DFT results

Within r²SCAN, Ga5PdLa (P4/mmm, no. 123) is found to have a mean Bader atomic volume of lanthanum of 20.9 Å^3, a mean Bader atomic volume of palladium of 20.1 Å^3 and a mean Bader atomic volume of gallium of 19.6 Å^3.